With r2SCAN, we obtain for Hg<sub>2</sub>Mo<sub>5</sub>O<sub>16</sub> [P2/c] an E<sub>hull</sub> of 19 meV per atom, a crystal binding energy relative to isolated atoms of 5.08 eV atom⁻¹, a ρ of 5.53 g/cm³ and a ΔE<sub>f</sub> with SOC of -1.840 eV atom⁻¹.